Calculated properties

Task: estimate the DFT-r2SCAN result for the (010) surface plane of orthorhombic-I zirconium dioxide [Pbca, orthorhombic] (top layer O, then Zr, O and O).
Answer: outward relaxation of surface O atoms relative to the slab center -0.01 angstrom